Calculations on lanthanum orthoferrite (LaFeO3) with PBE+U yield a cell volume V (Z = 4) of 250.8 Å³.
With PET-OMAD-S (machine-learned potential), we obtain for Ca2WO5 (C2, #5) a volume of the conventional unit cell of 236.9 Å³, a number of formula units Z of 2 and a volume per atom of 14.80 Å³.
With HSEsol, we obtain for Cs16Ag8BiSc7Br48 (Fm-3m) a volume of the unit cell of 10450 Å³ and a number of formula units Z of 4.
Calculations on La6SbAs2S3 (C2/m) with r2SCAN+rVV10 yield a conventional cell volume (Z = 2) of 676.6 Å³.